Calculated properties

Task: estimate the PBE0@PBE result for B2PSb [No. 160] (-3% strain applied along the [0001] axis).
Answer: theoretical smallest direct gap 2.861 eV

Task: estimate the r2SCAN, from the optical spectrum result for BaMgHg [No. 129].
Answer: plasma energy of the free electrons 4.07 eV